Computed values

VHg3Se2F6 (space group C2/m) by r2SCAN+U+rVV10 -> saturation magnetisation μ_0M_s 0.056 T
Mo3Se4S2 (space group P3m1) by HSE06 hybrid DFT -> computed band gap Eg 0.86 eV
SnRu2Sc (space group P4/mmm) by r2SCAN meta-GGA -> volume-normalized absorption cross section of a small nanosphere in water (400–700 nm) 10 μm²/μm³, volume-normalized absorption cross section of a small nanosphere in water (700–1350 nm) 7.4 μm²/μm³
Mo4TiNb (space group Cmmm) by DFT (PBEsol) -> frequency of the lowest Γ-point optical mode (negative values denote imaginary frequencies) 192.0 cm-1, dimensionless electron–phonon coupling λel-ph 0.287, electron mean free path at 300 K 13.38 nm
YPdAs2 (space group P4/nmm) by r2SCAN meta-GGA -> worst-axis resistivity scaling figure of merit ρ0 × λ 26.6 ×10⁻¹⁶ Ω m²
double perovskite MoZnBa2O6, Zn antisite on the Ba site by r2SCAN with HSE06 band edges -> photoluminescence linewidth at 300 K for recombination of a conduction-band electron with the defect in charge state +1 0.51 eV
Rh2KO4 (space group Pm) by r2SCAN meta-GGA -> Bader partial charge averaged over K sites 0.87 e, Bader partial charge averaged over Rh sites 1.47 e, Bader partial charge averaged over O sites -0.95 e
UPrBa2O6 (space group I4/m) by r2SCAN+U (remark: 4f levels left out) -> energy above the convex hull 0.0 meV per atom, crystallographic density Dx 7.12 g/cm^3, net magnetic moment excluding 4f moments 0.00 μB per formula unit
Zn5Pd4Ni (space group P4/mmm) by r2SCAN meta-GGA -> worst-axis resistivity scaling figure of merit ρ0 × λ 18.3 ×10⁻¹⁶ Ω m²
ScSbS3 (space group R-3), neutral S vacancy by r2SCAN+rVV10 -> change in total supercell magnetisation on introducing a vacancy 0.00 μB
Sn2SrSb2As2 (space group R-3m), start: HSE06 by G₀W₀@HSE06 with spin-orbit coupling -> energy margin of the topological classification (G0W0) 0.26 eV, E_inv (G0W0, negative for inverted bands) -0.26 eV, lasting inversion energy from one-shot GW -0.26 eV
alpha-NdB3O6, conduction electrons by HSE06 hybrid DFT -> maximum S²σ/τ at 300 K 18 ×10¹⁰ W/(m K² s), maximum S²σ/τ at 600 K 30 ×10¹⁰ W/(m K² s), maximum S²σ/τ at 900 K 37 ×10¹⁰ W/(m K² s)
BeAlAsPo (space group R3m), temperature: 300 by r2SCAN+rVV10 -> phonon thermal conductivity along the c axis at 300 K from r2SCAN Boltzmann transport calculations 35.28 W m⁻¹ K⁻¹
ZnPdIrMg (space group F-43m) by r2SCAN meta-GGA -> NN Mg–Ir separation 2.65 Å, NN Pd–Zn separation 2.65 Å
ZnSc2ZrN4 (space group I-4) by DFT (PBEsol) -> frequency of the lowest Γ-point optical mode (negative values denote imaginary frequencies) 160.5 cm-1, mean electronic dielectric constant ε∞ 7.199, orientationally averaged refractive index in the long-wavelength limit 2.683, optical birefringence (extraordinary minus ordinary) -0.033
Zn2MgSe3 (space group Cc) by an optimally tuned hybrid (PBE-based) -> tuned fraction of short-range exact exchange 41.1 %, ⟨r²⟩ − ⟨r⟩² of the Wannier function used for tuning 2.28 Å²
layered perovskite MoSr2O4, (001) facet, outermost layer O, subsurface Sr by r2SCAN meta-GGA -> γ_surf 0.86 J m⁻²
BiHgSr2P (space group P21/m) by r2SCAN+rVV10 -> NN Hg–P separation 2.45 Å, NN Hg–Bi separation 2.88 Å, NN Sr–P separation 2.93 Å
MoYO4 (space group C2/c) by DFT (PBEsol) -> polycrystalline longitudinal sound velocity 6.721 km s⁻¹, transverse elastic wave velocity in the polycrystal 3.539 km s⁻¹, θD from the mean sound velocity 515.9 K
Ti2ON (space group R-3m), (10-14) facet, sites: 1 by RPA, on RPBE's structures -> RPA adsorption energy of H -0.25 eV
Nb4Cs2O11 (space group Imma) by r2SCAN meta-GGA -> atomic volume 16.8 Å^3/atom
K2Ga2Sb2O7 (space group P-3m1) by r2SCAN meta-GGA -> size of the Ga NMR quadrupolar coupling CQ 4.12 MHz, highest Ga NQR frequency 2.06 MHz, electric field gradient (EFG) Vzz at antimony nuclei -34.1 ×10²¹ V/m², asymmetry parameter of the electric field gradient at Sb 0.00, size of the Sb NMR quadrupolar coupling CQ 448 MHz, highest Sb NQR frequency 134 MHz
RhMg2GeSi (space group C2/m) by r2SCAN meta-GGA -> elastic stiffness C11 170 GPa, elastic stiffness C12 62.3 GPa, elastic stiffness C13 67.0 GPa, elastic stiffness C22 167 GPa, elastic stiffness C23 61.3 GPa, elastic stiffness C33 151 GPa
MnZn3Se4 (space group I-42m), 600 K by r2SCAN meta-GGA -> κ_lat (a axis) 5.6 W m⁻¹ K⁻¹, κL along b 5.6 W m⁻¹ K⁻¹, c-axis phonon thermal conductivity kph 5.6 W m⁻¹ K⁻¹